DFT results

(10$\bar{1}$0) hexagonal LiErGe surface (P$\bar{6}$2m), outermost layer Er, subsurface Ge / r2SCAN / γ$_{surf}$: 1.4 J m-2
orthorhombic Rb$_{3}$Cu$_{2}$Cl$_{7}$ (Ccce) / r2SCAN+U+rVV10 / NN Cu–Cl separation: 2.25 Å / NN Rb–Cl separation: 3.25 Å
rhombohedral MgLa$_{2}$HfO$_{6}$ (R$\bar{3}$) / SevenNet-l3i5 (machine-learned potential) / frequency of the lowest Γ-point optical mode (negative values denote imaginary frequencies): -40.69 cm-1
AuAg6 (R-3m), at 7.5 GPa / r2SCAN+D3(BJ) / density of states within about 0.2 eV of the Fermi energy: 0.259 states/eV per atom
tetragonal MgRhZn$_{2}$ (I4/mmm) / r2SCAN / average partial charge on magnesium by Bader partitioning: 1.60 e / average partial charge on rhodium by Bader partitioning: -1.31 e / average partial charge on zinc by Bader partitioning: -0.14 e
tetragonal Ba$_{2}$PbHf$_{2}$O$_{7}$ (P4/nmm) / HSE06 / calculated smallest valence-to-conduction band separation at the same k-point: 3.75 eV
triclinic C$_{22}$H$_{46}$N$_{6}$S$_{2}$ (P$\bar{1}$) / r2SCAN+rVV10 / C 2p PDOS per atom integrated over occupied states: 2.9 / centre of gravity of the occupied C 2p states with respect to the top of the valence band: -5.22 eV / H 1s PDOS per atom integrated over occupied states: 0.7 / centre of gravity of the occupied H 1s states with respect to the top of the valence band: -5.43 eV / N 2p PDOS per atom integrated over occupied states: 3.6 / centre of gravity of the occupied N 2p states with respect to the top of the valence band: -5.09 eV
P-6m2 NbN(10-10) on R-3m KPrS2(10-14) / r2SCAN+rVV10 / smallest cross-interface atomic separation: 2.35 Å / interface dipole potential: 1.63 eV
CrMnPt14 (P4/mmm) / r2SCAN / ħω_p: 5.38 eV / rms band velocity at the Fermi level: 3.64 ×10⁵ m/s / resistivity–mean free path product (ρλ): 6.90 ×10⁻¹⁶ Ω m² / lowest plasma frequency ω$_{p}$: 4.99 eV / largest principal value of ω$_{p}$: 5.56 eV / ρλ product along the best axis: 6.65 ×10⁻¹⁶ Ω m²
orthorhombic Ti$_{8}$MnSn$_{2}$ (Immm) / r2SCAN / magnetic moment per atom: 0.0 μB per atom
monoclinic Ag$_{3}$Sn$_{2}$ (C2/m) / MACE-MPA-0 (machine-learned potential) (remark: doubtful) / frequency of the lowest Γ-point optical mode (negative values denote imaginary frequencies): -35.53 cm-1
rhombohedral In$_{4}$Al$_{3}$P$_{5}$As$_{2}$ (R3m), uniaxial [11$\bar{2}$0] strain of +3% / SCAN+rVV10 / calculated direct band gap: 1.103 eV